Calculated properties

tetragonal Ga$_2$Se$_5$ in I4/m | DFT-HSE06 | formation energy per atom: -0.44 eV/atom
trigonal Sr$_9$Bi$_2$Te$_6$ in P-3m1, (0001) surface | r2SCAN+rVV10 | surface ionisation energy: 2.19 eV
Zn2BrCl3 in Pmm2 | r2SCAN+rVV10 | zinc 3d occupation number per atom: 10 | occupied Zn 3d band centre relative to the VBM: -5.79 eV | bromine 4p occupation number per atom: 5.6 | occupied Br 4p band centre relative to the VBM: -1.81 eV | chlorine 3p occupation number per atom: 5.6 | occupied Cl 3p band centre relative to the VBM: -2.46 eV
WB$_2$(10-12)/ScVO$_4$(110) stack | r2SCAN+rVV10 | shortest film–substrate distance: 1.45 Å | interface dipole barrier: -0.44 eV